{"formula": "cubic CdIn₄MgSe₈", "sg": "F4̄3m", "xc": "DFT-r2SCAN", "volume of the unit cell (56 atoms) [Å³]": 1478}
{"formula": "tetragonal O₆PtSr₂V", "sg": "P4/mmm", "xc": "DFT-PBE", "volume of the unit cell (10 atoms) [Å³]": 124.6}